Within r²SCAN+rVV10, MgInGaSe4 (I-4) is found to have an effective hole mass parallel to the ab plane of 1.7 m_0 and a hole effective mass along the c axis of 1.5 m_0.
CaFeV(P2O7)2 (P1) was studied in r²SCAN+U, where its mh at 3° to [100] equals 8.1 m_0.
Within r²SCAN+rVV10, Pb2As3O6Cl (Pnma) is found to have a hole effective mass along the a axis of 1.8 m_0, a hole effective mass along the c axis of 2.2 m_0 and a hole effective mass along the b axis of 3.9 m_0.
Within r²SCAN, GdAuO3 (Pbcm) is found to have a hole effective mass along the b axis of 1.2 m_0, a hole effective mass along the c axis of 1.4 m_0 and a hole effective mass along the a axis of 11 m_0.
C6H11NO4 (C2) was studied in r²SCAN+rVV10, where its hole effective mass along the a axis equals 2.0 m_0 and its hole effective mass along the b axis equals 9.8 m_0.
Within r²SCAN+rVV10, PaZrI4 (Cm) is found to have a hole mass 18° off [101] of 2.0 m_0, a hole effective mass along the b axis of 2.3 m_0 and a hole mass 25° off [10−1] of 4.0 m_0.
Within r²SCAN, SrCuTiSe3 (Cmcm) is found to have a hole effective mass along the a axis of 1.4 m_0, a hole effective mass along the c axis of 4.5 m_0 and a hole effective mass along the b axis of 7.1 m_0.
Within r²SCAN+U, Cs2TlFeO4 (I-4) is found to have an effective hole mass parallel to the ab plane of 11 m_0 and a hole effective mass along the c axis of 17 m_0.
Sr2CdIrO6 (P21/c) was studied in r²SCAN, where its valence-band hole effective mass at an angle of 6° to the reciprocal axis c* equals 2.2 m_0, its hole effective mass along the b axis equals 3.5 m_0 and its mh at 6° to [100] equals 4.3 m_0.
Within r²SCAN, Ca2MgAl2Si3O12 (P1) is found to have a hole mass 2° off [111] of 6.8 m_0, a hole mass 13° off [1−10] of 18 m_0 and a hole mass 9° off [10−1] of 36 m_0.
Within r²SCAN, BeThN2 (Cmcm) is found to have a hole effective mass along the b axis of 0.42 m_0, a hole effective mass along the a axis of 0.50 m_0 and a hole effective mass along the c axis of 0.77 m_0.
Within r²SCAN+U, Co4InO8 (C2/m) is found to have a mh at 3° to [100] of 1.4 m_0, a hole effective mass along the b axis of 4.2 m_0 and a valence-band hole effective mass at an angle of 3° to the reciprocal axis c* of 43 m_0.